Computed values

According to r²SCAN+U, Cs₄FeO₄ [P2₁/c] has an energy above the ground-state hull of 0.0 meV per atom and a crystallographic density D_x of 5.01 g/cm³.
According to r²SCAN+rVV10, C9H12CuN4O6 [P-1] has an energy above the ground-state hull of 192 meV per atom, a cohesive energy (E_coh) of 4.76 eV per atom and a crystallographic density D_x of 1.86 g/cm³.
According to r²SCAN+rVV10, kermesite (antimony oxysulfide) has an energy above the ground-state hull of 0.0 meV per atom, a cohesive energy (E_coh) of 3.62 eV per atom, a crystallographic density D_x of 4.83 g/cm³ and a formation energy E_f calculated with spin–orbit coupling (SOC) of -0.689 eV per atom. Measurements on Sb2OS2 (P-1) find a density of 4.68 g/cm³ (kermesite).
At the r2SCAN level, As2O5 [P41212] shows an energy above the ground-state hull of 0.0 meV per atom, a cohesive energy (E_coh) of 4.06 eV per atom and a crystallographic density D_x of 4.44 g/cm³. When As2O5 (P212121) is measured, the cohesive energy is 4.32 eV per atom. When As2O5 (amorphous) is measured, the density is 4.32 g/cm³ (298 K).
According to r2SCAN, K₂ThTeO₆ [Fm3̄m] has an energy above the ground-state hull of 0.0 meV per atom, a cohesive energy (E_coh) of 5.07 eV per atom, a crystallographic density D_x of 5.90 g/cm³ and a formation energy E_f calculated with spin–orbit coupling (SOC) of -2.371 eV per atom.
At the r²SCAN+U level, KFe₂Al₃Si₂O₁₀(OH)₂ [P1] shows an energy above the ground-state hull of 0.0 meV per atom and a crystallographic density D_x of 3.19 g/cm³. When KFe2Al3Si2O10(OH)2 (siderophyllite, C2/m) is measured, the density is 3.1 g/cm³.
At the r²SCAN+rVV10 level, cadmium sulphide [R3m] shows an energy above the ground-state hull of 0.0 meV per atom, a cohesive energy (E_coh) of 2.99 eV per atom and a crystallographic density D_x of 4.79 g/cm³. Measurements on CdS (P63mc) find a density of 4.82 g/cm³ (300 K). Measurements on CdS (phase not stated) find a cohesive energy of 132 kcal/mol, or 2.86 eV per atom (four-coordinate structure).
At the r²SCAN+rVV10 level, NaYUS₄ [Imma] shows an energy above the ground-state hull of 64 meV per atom, a cohesive energy (E_coh) of 5.34 eV per atom, a crystallographic density D_x of 4.21 g/cm³ and a formation energy E_f calculated with spin–orbit coupling (SOC) of -1.939 eV per atom.
At the r²SCAN+U level, CsFeP4O12 [P21] shows an energy above the ground-state hull of 0.0 meV per atom and a crystallographic density D_x of 3.23 g/cm³.
At the r2SCAN level, PbHg₄F₁₀ [I4/m] shows an energy above the ground-state hull of 0.0 meV per atom, a cohesive energy (E_coh) of 2.71 eV per atom, a crystallographic density D_x of 9.00 g/cm³ and a formation energy E_f calculated with spin–orbit coupling (SOC) of -1.764 eV per atom.
At the r²SCAN+rVV10 level, Na₂Tb₂ZrSe₆ [C2/m] (remark: 4f levels left out) shows an energy above the ground-state hull of 25 meV per atom and a crystallographic density D_x of 5.32 g/cm³.
At the r²SCAN+rVV10 level, Bi₂Po₂S [R3̄m] shows an energy above the ground-state hull of 0.0 meV per atom, a cohesive energy (E_coh) of 2.88 eV per atom, a crystallographic density D_x of 8.73 g/cm³ and a formation energy E_f calculated with spin–orbit coupling (SOC) of -0.168 eV per atom.
According to r²SCAN+rVV10, BaAl [R3̄m] has an energy above the ground-state hull of 28 meV per atom, a cohesive energy (E_coh) of 3.23 eV per atom and a crystallographic density D_x of 3.26 g/cm³. As measured, BaAl (phase not stated) has a density of 3.924 g/cm³ (X-ray density).
According to r²SCAN+rVV10, BiAl₂Se₄ [P4/nnc] has an energy above the ground-state hull of 0.0 meV per atom, a cohesive energy (E_coh) of 3.83 eV per atom, a crystallographic density D_x of 5.09 g/cm³ and a formation energy E_f calculated with spin–orbit coupling (SOC) of -0.827 eV per atom.
At the r²SCAN+rVV10 level, C₃₂H₁₈F₄ [P1̄] shows an energy above the ground-state hull of 193 meV per atom, a cohesive energy (E_coh) of 5.55 eV per atom and a crystallographic density D_x of 1.54 g/cm³.
According to r²SCAN+U, KSrNpO₄ [I4mm] has an energy above the ground-state hull of 52 meV per atom and a crystallographic density D_x of 5.84 g/cm³.
At the r²SCAN+rVV10 level, Rb₂NaHgCl₅ [Cmc2₁] shows an energy above the ground-state hull of 50 meV per atom, a cohesive energy (E_coh) of 2.88 eV per atom, a crystallographic density D_x of 3.70 g/cm³ and a formation energy E_f calculated with spin–orbit coupling (SOC) of -1.754 eV per atom.
According to r²SCAN+rVV10, C₆H₆Cl₂CuN₄ [P2₁] has an energy above the ground-state hull of 180 meV per atom, a cohesive energy (E_coh) of 4.73 eV per atom and a crystallographic density D_x of 2.13 g/cm³.
According to r2SCAN, AgUO₂(AsO₄) [P1̄] has an energy above the ground-state hull of 0.0 meV per atom, a cohesive energy (E_coh) of 5.16 eV per atom, a crystallographic density D_x of 5.84 g/cm³ and a formation energy E_f calculated with spin–orbit coupling (SOC) of -2.037 eV per atom.
According to r2SCAN, BiRhTeO₆ [P3̄1c] has an energy above the ground-state hull of 0.0 meV per atom, a cohesive energy (E_coh) of 4.16 eV per atom, a crystallographic density D_x of 7.52 g/cm³ and a formation energy E_f calculated with spin–orbit coupling (SOC) of -1.092 eV per atom.
At the r²SCAN+U level, RbPuO₃ [Pm3̄m] shows an energy above the ground-state hull of 45 meV per atom and a crystallographic density D_x of 7.90 g/cm³.
According to r²SCAN+U, NaLiMnO₃ [C2/m] has an energy above the ground-state hull of 58 meV per atom and a crystallographic density D_x of 3.90 g/cm³.
At the r²SCAN+U level, CsEuMnO₃ [Cmcm] shows an energy above the ground-state hull of 58 meV per atom and a crystallographic density D_x of 5.48 g/cm³.
At the r²SCAN+rVV10 level, C11H12BrClN2O2 [P-1] shows an energy above the ground-state hull of 255 meV per atom, a cohesive energy (E_coh) of 4.75 eV per atom and a crystallographic density D_x of 1.74 g/cm³.